Compound	Space group	Case	Theory	Result
RbLiMoO4	Cc	fluorine substitutional on oxygen (F_O), Wyck. 4a, frac. coords. 0.24 0.21 0.57	r2SCAN with HSE06 band edges	unpaired electron number in the q = +1 state 0.00; unpaired electron number in the q = 0 state 1; unpaired electron number in the q = -1 state 0.00
K2Cu2ThS4	C2/m	-	r²SCAN	me* 1.00 m₀